Simulation summary

When CeRhAl4Si2 (P4/mmm, #123) is calculated with DFT-PBE, the total spin moment per formula unit is 0.00 μB. We ran HSE06+D3 on Cu2ZnSiTeS3 (Cm, #8) and found that its magnetic moment per formula unit is 0.00 μB. We ran DFT-r2SCAN on CaPt2Ga2 (I4/mmm, #139) and found that its total spin moment is 0.00 μB/formula unit. When MoFe4Ru (F-43m, #216) is calculated with DFT-r2SCAN, the magnetic moment per formula unit is 10.00 μB. We ran DFT-r2SCAN on ScVN2 (I41/amd, #141) and found that its total magnetization per formula unit is 0.00 Bohr magnetons. We ran optB86b-vdW on Ca2Cu (Pnma, #62) and found that its total magnetic moment is 0.00 μB/formula unit. We ran DFT-r2SCAN on MgIr2P2 (P3121, #152) and found that its magnetic moment is 0.00 μB/formula unit. When LiOH·2H2O (P1) is calculated with r2SCAN+D4, the magnetic moment per formula unit is 0.00 μB.